Task: estimate the PBEsol result for Ti6CuZn2 (I4/mmm).
Answer: enthalpy of formation -0.1 eV/atom